cubic ZrRu3C [Pm-3m] by LAK => cell volume 70.09 Å³, number of atoms in the cell 5, volume per atom 14.02 Å³
tetragonal ThMnSi3 [I4mm] by r2SCAN meta-GGA => cell volume 172.0 Å³, number of atoms in the cell 10